Calculated properties

formula; space group; system; theory; remark; result
MoSe2(0001) with a NbSb2(20-1) overlayer; -; -; r2SCAN+rVV10; -; "smallest cross-interface atomic separation 3.43 angstrom; interfacial dipole energy 0.02 eV"
Mg4Pt5Sb4; R3m; -; DFT-r2SCAN; -; worst-axis ρ0λ 31.6 ×10⁻¹⁶ Ω m²
trigonal BiSiTe3; No. 162; F-on-Te substitution (FTe); DFT-HSE06; further charges may be stable; "(+1/0) charge transition level above the VBM 0.79 eV; (+1/0) charge transition level below the CBM 0.38 eV"
HfZr2VN4; Pmmm; on the lattice of HfZr2NbN4; DFT-r2SCAN; -; "mean nearest-neighbor separation 2.243 angstrom; average of the 6 shortest interatomic distances from the V site 2.277 angstrom"
monoclinic CuAgHgSnSe2Te2; No. 5; biaxially strained by +1.6% in the (010) plane, cell otherwise fixed; DFT-PBEsol; -; "D(E) averaged from about 0.2 eV below to about 0.2 eV above EF 0.114 states/eV per atom; strain energy per atom 4.872 meV/atom; ⟨σ∥⟩ (tension positive) 1.647 GPa"
orthorhombic CoICl; No. 33; -; r2SCAN+U+rVV10; -; "me*[001] 2.4 m0; effective electron mass in the b direction 9.9 m0; me*[100] 30 m0"
orthorhombic Ca3VN3; No. 63; absolute temperature 300 K; DFT-r2SCAN; -; "lattice contribution to the thermal conductivity along a within one grain of size 100 nm 4.2 W/(m·K); κL along b in a single 100 nm grain 4.9 W/(m·K); lattice thermal conductivity κL of an individual 100 nm crystallite along the c axis 6.3 W/(m·K)"
hexagonal Rb4K2SbAs; No. 187; -; r2SCAN+rVV10; -; "absolute value of eQV_zz/h at the arsenic nucleus 2.22 MHz; As NQR frequency ν_NQR (highest line) 1.11 MHz"
příbramite (CuSbSe2); No. 62; Sb antisite on the Cu site (SbCu), growth conditions giving the lowest defect formation energy; r2SCAN+rVV10 with HSE06 band edges; further charges may be stable; defect formation energy E^f for a mid-gap Fermi level 1.92 eV
BaAg2GeSe2S2; C2; -; r2SCAN and r2SCAN+rVV10; signs depend on the cell's orientation; "r32 3.95 pm/V; r12 -3.66 pm/V; r43 3.65 pm/V; r61 -2.95 pm/V; r41 -0.82 pm/V; r63 0.66 pm/V"
trigonal Pd7Pt2; No. 162; -; DFT-r2SCAN; -; "Pd-site μ_spin magnitude (incl. SOC) 0.24 μ_B; Pt-site μ_spin magnitude (incl. SOC) 0.22 μ_B; total ms (with SOC) 2.02 μB per formula unit"
cubic SrCa3Cu; No. 221; -; DFT-r2SCAN; -; mean atomic volume 38.8 A^3/atom